Computed values

Task: estimate the r2SCAN result for scandium phosphate (ScPO₄) in Cmcm, #63.
Answer: distance to the next valence band 0.00 eV